At the rVV10 level, h-boron nitride (P6_3/mmc, hexagonal) ([0001]–[1-100] shear strain: +4.5%) shows a lowest q = 0 optical phonon frequency ν_opt (minus sign if imaginary) of 44.62 1/cm. At the r²SCAN+rVV10 level, SbSc4Te3 (Cmmm, orthorhombic) (remark: metallic, and in good metals electrons carry most of the heat) shows a bulk modulus divided by modulus of rigidity of 1.86, a longitudinal elastic wave velocity (vl) of 4.58 km s⁻¹, a transverse acoustic velocity of 2.56 km s⁻¹, a Debye velocity of 2.85 km s⁻¹, a ΘD of 290 K and a minimal lattice thermal conductivity (k_min) of 0.63 W/(m·K). At the r²SCAN+U and HSE06 level, AgCo(SeO4)2 (C2/m) shows a largest ωLO among the polar modes of 918 1/cm. At the r²SCAN level, La2CoPtGe4 (Amm2) shows a plasma energy ħω_p of 2.70 eV, a vF,rms of 3.79 ×10⁵ m/s, a ρ0λ product of 28.6 ×10⁻¹⁶ Ω m², a lowest Drude plasma frequency of 1.55 eV, a largest principal value of ωp of 3.51 eV and a resistivity–mean free path product along the best axis of 18.9 ×10⁻¹⁶ Ω m². At the HSE06 level, P on Si's site next to interstitial Si in diamond cubic Si (Fd-3m) (remark: P_Si–Si_i(0) has rearranged away from the named sites) shows a net magnetic moment of the defect with charge 0 of 1 μB. At the rVV10 level, PtSe6SnTi (P312, trigonal) (remark: doubtful: it relaxed to a cell whose proportions differ from the given one's by over 8%) shows a calculated VBM–CBM gap of 0.00 eV. At the GGA-PBEsol level, Nb6CuPb (Pm-3) shows an average DOS within approximately ±0.4 eV of the Fermi level of 1.247 states/eV per atom and an alloy formation enthalpy from the Pm-3n parent compounds Nb3Cu and Nb3Pb of 62.51 meV atom⁻¹. According to r²SCAN, Co7Ge6Zr4 (Im-3m, cubic) has an atomic volume of 14.2 A^3/atom. At the r²SCAN+rVV10 level, (NS2)(AsF6) (C2/m) shows a modulus of rigidity of 7.0 GPa, a Young's modulus E of 18.7 GPa, a ν of 0.34, a ρ_calc of 2.93 g/cm^3, a bulk modulus (K) of 18.6 GPa and a universal anisotropy index (5G_V/GR + KV/KR − 6) of 4.1. Measurements on it find a density of 2.66 g/cm³ (monoclinic, single crystal, 293 K, X-ray density, X-ray diffraction). At the r²SCAN level, HfMgNa2O4 (P2/m, monoclinic) shows a calculated direct band gap of 4.59 eV and a calculated band gap with SOC of 4.58 eV. At the r²SCAN+rVV10 level, Ba2La3S6 (C2/m) shows a bulk modulus of 51 GPa. At the r²SCAN level, MgPt2V (P4/mmm, tetragonal) shows an EFG tensor eigenvalue Vzz for Mg of -0.23 ×10²¹ V/m², a η of the EFG at Mg of 0.52, an unsigned quadrupole coupling constant (QCC) of Mg of 1.13 MHz, a highest pure quadrupole resonance frequency of magnesium of 0.323 MHz and an EFG tensor eigenvalue Vzz for V of 3.52 ×10²¹ V/m². At the r²SCAN with HSE06 band edges level, the S vacancy (VS) in BCu2GaS4 (I-4, tetragonal) (remark: further charges may be stable) shows a N_unpaired (q = +2) of 0.00, a N_unpaired (q = 0) of 0.00, a N_unpaired (q = -1) of 1 and a N_unpaired (q = -2) of 0.00. At the r²SCAN level, InPt2Zn (P4/mmm, tetragonal) shows a volume-normalised absorption cross-section of a small spherical particle in water over 400–700 nm of 18 μm²/μm³ and a volume-normalised absorption cross-section of a small spherical particle in water over 700–1350 nm of 6.7 μm²/μm³. According to LDA, Hf2SSe3 (P2/m, monoclinic) has a direction-averaged hole mass mh (harmonic mean) of 0.250 m_0. According to r²SCAN+rVV10, FeGaRb2Se4 (Fddd, orthorhombic) has a net spin moment of 0.00 μB per atom. At the r²SCAN level, In9Sn2Sr3 (Immm, orthorhombic) shows an electronic density of states N(EF) with SO coupling of 0.39 per eV per atom. At the r²SCAN+rVV10 level, C4H7N8NaO3 (P-1, triclinic) shows an average electron effective mass of 3.70 m_0. At the TPSS level, C3Ge5 (P-4m2, tetragonal) shows an average DOS within approximately ±0.2 eV of the Fermi level of 0.236 states/eV per atom. At the r²SCAN level, double perovskite Ba2YSbO6 (Fm-3m) shows a lowest q = 0 optical phonon frequency ν_opt (minus sign if imaginary) of 26.06 1/cm, an average electronic part of the relative permittivity of 3.954, a static refractive index n(0) averaged over directions of 1.988 and an optical birefringence (extraordinary minus ordinary) of 0.000. At the GGA-PBEsol level, Au3GaMn (P2_1/m, monoclinic) (spin-polarized, FM) shows an average DOS within approximately ±0.2 eV of the Fermi level of 0.309 states/eV per atom, a spin polarization near the Fermi level of -3.98 % and a maximum site-projected spin moment of 3.886 μB. At the r²SCAN level, the ZrO2/Ta3Co interface (remark: a learned potential made the glass; this method failed a lab check: effective work function on HfO₂) shows an effective work function of 4.010 eV. According to vdW-DF3-opt2, yttrium barium copper oxide (Ba2YCu3O7) (Pmmm, orthorhombic) has a bulk modulus of 125 GPa. Measurements on it find a bulk modulus of 72.5 GPa (200 K, bulk YBCO with microcracks). According to r²SCAN, BaCa2In6O12 (P-6) has a pressure coefficient of the band gap dE_g/dP of 37.8 meV/GPa, a calculated band gap volume deformation potential of -5.65 eV, a calculated hydrostatic deformation potential of the lowest direct gap (dE/d ln V) of -5.47 eV and a bulk modulus (K) of 149 GPa.